Calculated properties

Zr2CoCu [P21/m] was studied in r2SCAN, where its 44 component of the elastic stiffness tensor in Voigt notation equals 60.0 GPa, its 55 component of the elastic stiffness tensor in Voigt notation equals 21.0 GPa, its 66 component of the elastic stiffness tensor in Voigt notation equals 74.7 GPa, its 15 component of the elastic stiffness tensor in Voigt notation equals 9.6 GPa, its 25 component of the elastic stiffness tensor in Voigt notation equals 10.5 GPa and its 35 component of the elastic stiffness tensor in Voigt notation equals -9.3 GPa.

Within HSE06, Ba2SrLu2O5Te [#139] is found to have a heat of formation of -3.04 eV per atom.

Within r2SCAN, TaO(AsO4) [#62] is found to have a magnetization M of 0.00 μB per atom.

Within r2SCAN, gadolinium orthogallate [#167] is found to have a TN of 5.6 K, a mean-field ordering temperature of 7.6 K, a Weiss temperature of -6.5 K, a bandwidth of spin-wave excitations of 0.60 meV, a maximum magnon velocity v_max of 0.21 km/s and a smallest spin wave velocity of 0.15 km/s.

Within r2SCAN, the molybdenum nickel phosphide Mo2Ni3P [#194] is found to have a bulk modulus of 272 GPa.

the rubidium holmium hafnium sulfide Rb2Ho2HfS6 [#12] was studied in r2SCAN+rVV10 (remark: 4f levels left out), where its E_hull equals 0.0 meV/atom and its volumetric mass density equals 4.78 g cm⁻³.

Within r2SCAN, HfAt2O7 [Cmcm] is found to have a conduction-band effective mass of 1.40 m0.

the iron cobalt germanide Fe2Co3Ge [#164] was studied in r2SCAN, where its volumetric mass density equals 8.64 g cm⁻³, its formation energy with respect to competing phases equals 2 meV/atom, its cohesive energy per atom equals 4.77 eV per atom and its N(EF) equals 0.21 per eV per atom.